Simulation summary

r²SCAN+SOC run on FeGaMn₂O₆ [P1] finished: magnetic anisotropy constant = 1.05 MJ/m³, magnetic anisotropy energy = 0.22 meV per magnetic atom, magnetic anisotropy field = 7.6 T, magnetic hardness parameter = 3.33, bound on the energy product = 24 kJ/m³, spin magnetisation = 0.34 T